Mg2ZnO3 (space group Immm, No. 71)
functional: r2SCAN+U, scaled to measurement
r2SCAN+U-derived photon energy of Mn(II) emission: 1.69 eV

Sr2Ca2Be3(SO4)F12 (space group P-4m2, No. 115)
functional: r2SCAN+U, scaled to measurement
r2SCAN+U-derived photon energy of Mn(II) emission: 2.73 eV

Ag2ZnCl4 (space group Pnma, No. 62)
functional: r2SCAN+U, scaled to measurement
r2SCAN+U-derived photon energy of Mn(II) emission: 2.38 eV

Ag2Mg3Cd2I12 (space group P2/m), ion: Mn2+
functional: r2SCAN+U, scaled to measurement
r2SCAN+U-derived photon energy of Mn(II) emission: 1.82 eV

Li2Ag4Ca3Mg3F18 (space group P4/mmm, No. 123), ion: Mn2+
functional: r2SCAN+U, scaled to measurement
r2SCAN+U-derived photon energy of Mn(II) emission: 2.17 eV